1. tetragonal KInGe in P4/nmm: DFT-r2SCAN mean Bader charge (K) 0.74 e, mean Bader charge (In) 0.21 e, mean Bader charge (Ge) -0.95 e